First-principles data

crystal, symmetry, method, result
LaBi2O4Cl, P4/mmm, r²SCAN, cell volume 143.1 Å³; number of formula units Z 1
ThAl3, P6_3/mmc, r2SCAN+SOC, unit cell volume 169.5 Å³; number of atoms in the cell 8; volume per atom 21.18 Å³
W2MoSi6, Fmmm, GGA-PBEsol, unit cell volume 479.5 Å³; number of atoms in the cell 36
KB2F7, P-42_1m, GGA-PBE, unit cell volume (Z = 2) 299.6 Å³